First-principles data

Crystal, Space group, Case, Method, μn (photodiode) [cm²/Vs], Mobility μp of holes in the photodiode material [cm²/Vs]
Ag2ZnSnTe4, I-4, "wavelength: 900, thickness: 500, diameter: 5, bias: 0, gap: HSE06, bands: semilocal", AMSET (on r²SCAN's bands), 3113.7, 187.7